Formula, Space group, System, Theory, Result
Zr2B, R-3m, -, WC, calculated band gap 0.00 eV
VRh3 on top of N-terminated diamond (001), -, -, r2SCAN, interface energy 2.84 J/m²
Fe4Co, I4/mmm, -, r2SCAN+rVV10, density 8.23 g/cm³; energy above competing phases -7 meV/atom; cohesive energy 5.05 eV/atom; states at Fermi level 0.40 per eV per atom
SrYAgTe2S, Cmcm, at 300 K, r2SCAN+rVV10, lattice thermal conductivity 1.7 W/(m K); isotopically pure lattice thermal conductivity 1.7 W/(m K); lattice thermal conductivity in 100 nm grains 1.3 W/(m K); lattice thermal diffusivity 1.2 mm²/s; isochoric heat capacity 1.46 MJ/(m³ K); heat capacity weighted anharmonic linewidth percent of frequency 2.7
CsRbY2Se4, P-6m2, -, r2SCAN+rVV10, energy above hull 0.0 meV/atom; cohesive energy 4.68 eV/atom; density 4.77 g/cm³
Hg3As4O8, P2/c, -, r2SCAN+rVV10, volume 18.6 Å³/atom
Mg2AlGa3O8, R-3m, strained +1.5% in shear between [11-20] and [1-100], r2SCAN+D4, mean electronic relative permittivity 3.300; long-wavelength refractive index (mean over directions) 1.817
CaMg4Cu, Pmma, -, r2SCAN, states at the Fermi level per eV per atom of its element (Ca 3d) 0.63; states at the Fermi level per eV per atom of its element (Cu 3d) 0.041
G-phase MnAl12, -, -, r2SCAN, width of the hyperbolic range of photon energy 0.00 eV; chroma C* 1; lightness L* 89.4; redness a* -1; yellowness b* -1; least plasma energy over polarisations 4.44 eV
Pd2Cu, I4/mmm, -, r2SCAN, mean Bader basin volume (Pd) 15.2 Å³; mean Bader basin volume (Cu) 10.9 Å³
CsBH4, P42/nmc, -, r2SCAN, distance to the next valence band 0.00 eV
Ti8Ru3Cu5, P4mm, -, r2SCAN, formation energy -0.19 eV/atom